cubic Au$_5$Y (F$\bar{4}$3m, cubic); DFT (r2SCAN); interband ε2 (3 eV) 8.7; interband ε2 (5 eV) 6.2
LiCd2InSe4 (Cm); r²SCAN+rVV10 shifted to the HSE06 gap; refractive index at 589 nm (along b) 2.56; refractive index at 589 nm (at 10° from c) 2.61; refractive index at 589 nm (at 18° from a) 2.66
MoSTe/SbI$_3$ van der Waals heterostructure; HSE06 with r²SCAN's spin-orbit shift; calculated lower sheet's gap 2.42 eV; calculated upper sheet's gap 1.49 eV
I4/mmm Sr$_2$ZnN$_2$(001)/P$\bar{4}$m2 Si$_3$Ge(110) [diamond structure (100)] interface; r²SCAN+rVV10 with HSE06 band edges; valence offset (film less substrate) -0.83 eV; conduction offset (film less substrate) -0.03 eV
orthorhombic Al$_2$EuSe$_4$ (Cccm, orthorhombic); r²SCAN+rVV10; mean Bader basin volume (Eu) 21.8 Å³; mean Bader basin volume (Al) 6.0 Å³; mean Bader basin volume (Se) 36.4 Å³
tetragonal TiGaSbO$_6$ (P4$_2$nm, tetragonal); DFT (r2SCAN) (remark: signs depend on the cell's orientation); ions' part of the Pockels coefficient (r33) -1.48 pm/V; ions' part of the Pockels coefficient (r51) 0.23 pm/V; ions' part of the Pockels coefficient (r13) -0.01 pm/V
cubic NdSrBaSbO$_6$ (F$\bar{4}$3m, cubic); DFT (r2SCAN) (remark: 4f moments left out); net magnetic moment 0.00 μB/atom
tetragonal Al$_3$Ir$_2$Co (P4/mmm, tetragonal); DFT (r2SCAN); density 11.36 g/cm³; energy above competing phases 8 meV/atom; cohesive energy 5.84 eV/atom; states at Fermi level 0.16 per eV per atom
monoclinic NiVP$_2$O$_8$ (P2$_1$/m, monoclinic); r²SCAN+U shifted to the HSE06 gap; refractive index at long wavelengths 1.91; electronic permittivity 3.64; refractive index at 589 nm 1.97; birefringence at long wavelengths 0.253; birefringence at 589 nm 0.314; Abbe number 15
vanadium aluminum carbide MAX phase; PBE+D3; volume 11.6 Å³/atom
Sr2CaWO6 (Fm-3m); DFT (r2SCAN); energy above hull 68 meV/atom; cohesive energy 6.06 eV/atom; density 5.83 g/cm³; formation energy with spin-orbit coupling -2.986 eV/atom
tetragonal Al$_4$CuNi$_{15}$ (P4/mmm, tetragonal); r²SCAN with spin–orbit coupling; spin magnetisation 0.30 T